| compound | space group | theory | result |
|---|---|---|---|
| CsRbSnBr₆ | F4̄3m | revTPSS | volume of the unit cell 1328 Å³; number of formula units Z 4 |
| Sc₃CoNiPt | I4/mmm | PET-OMat-S (machine-learned potential) | volume of the unit cell 394.7 Å³; number of formula units Z 4; volume per atom 16.45 Å³ |